Within r2SCAN and r2SCAN+rVV10, hydrohalite (NaCl·2H$_2$O) is found to have an ε(0) of 5.

TlSbF$_4$ (P2$_1$/c, no. 14) was studied in r2SCAN meta-GGA, where its ε(0) equals 18.